{"formula": "Ag1.5Cu0.5ZnSiS4", "sg": "Pc", "case": "configurationally random alloy", "xc": "DFT-HSE06", "calculated band gap with spin-orbit coupling [eV]": 2.91, "calculated least direct gap [eV]": 3.03, "calculated gap bowing [eV]": 0.41}
{"formula": "Ti5Os4Be", "sg": "P4/mmm", "xc": "DFT-r2SCAN", "calculated band gap with spin-orbit coupling [eV]": 0.00}
{"formula": "CsPd2Bi2", "sg": "C2/m", "xc": "r2SCAN+rVV10", "calculated band gap with spin-orbit coupling [eV]": 0.00}